{"compound": "KCrF3 (potassium trifluorochromate(II))", "space_group": "No. 140", "method": "r²SCAN+U", "E_form [eV atom⁻¹]": -2.87}
{"compound": "Li6TeO6 (lithium orthotellurate)", "space_group": "No. 148", "system": "valence-band holes", "method": "r²SCAN+SOC", "remark": "The holes are so heavy that they may hop rather than move in bands, which the calculation assumes", "S (600 K, doping 1e+18 cm⁻³) [μV/K]": 857, "S (600 K, doping 1e+19 cm⁻³) [μV/K]": 659, "S (600 K, doping 1e+20 cm⁻³) [μV/K]": 460, "S (600 K, doping 1e+21 cm⁻³) [μV/K]": 259}
{"compound": "Rb2Ga2O(OH)6", "space_group": "Aea2", "method": "r2SCAN", "convex hull distance ΔE_hull [meV atom⁻¹]": 0.0, "cohesive energy of the solid [eV atom⁻¹]": 3.96, "mass per unit volume [g/cm3]": 3.38}
{"compound": "copper (111)/ditungsten carbide (101) interface", "method": "r²SCAN+rVV10", "work of separation [J m⁻²]": 3.44, "adhesion energy W_ad (capped at twice the metal's surface energy) [J m⁻²]": 3.44, "film–substrate separation [Å]": 1.76}
{"compound": "sulvanite-type Cu3NbTe4", "method": "HSE06", "calculated E_g (direct) [eV]": 2.01}
{"compound": "Na2BaNpBr8", "space_group": "No. 10", "method": "r²SCAN+rVV10", "V/N [Å³/atom]": 35.0}
{"compound": "CaGdNi2Zn", "space_group": "Imm2", "method": "r2SCAN", "avg. Bader vol. (Ca) [Å3]": 13.5, "avg. Bader vol. (Gd) [Å3]": 19.8, "avg. Bader vol. (Ni) [Å3]": 20.1, "avg. Bader vol. (Zn) [Å3]": 19.7}
{"compound": "Hg3H2As2O8", "space_group": "No. 15", "method": "HSE06", "high-frequency dielectric constant": 3.95, "refractive index": 1.99, "double refraction": 0.331, "reflectance in the transparent region below the gap": 0.109, "high-frequency polarizability α_∞ [Å³ per formula unit]": 23.6}
{"compound": "CrB-type yttrium monosilicide", "space_group": "No. 63", "method": "MS2", "calculated band-gap energy [eV]": 0.00, "expt.": "band gap 0 eV (metallic, no gap)"}
{"compound": "LiCm2IrO6", "space_group": "No. 14", "method": "r2SCAN", "abs(m_s) on Cm (SOC) [μ_B]": 6.11, "Ir-site μ_spin magnitude (incl. SOC) [μ_B]": 0.65, "total spin moment (SOC included) [μB per formula unit]": 11.83}
{"compound": "orthorhombic palladium disulfide", "space_group": "No. 61", "system": "negative charge carriers (e⁻)", "method": "HSE06+SOC", "S (900 K, doping 1e+18 cm⁻³) [μV/K]": -304, "S (900 K, doping 1e+19 cm⁻³) [μV/K]": -507, "S (900 K, doping 1e+20 cm⁻³) [μV/K]": -324, "S (900 K, doping 1e+21 cm⁻³) [μV/K]": -146}
{"compound": "GaCr3HfSe8", "space_group": "R3m", "system": "(01-12) surface, ending in 2 Se over CrSe2, from the bulk band edges", "method": "HSE06", "surface electron affinity [eV]": 4.88}